r2SCAN predicts that the (201) surface of CuRuO4 in Cmmm has a vacuum work function of 6.22 eV.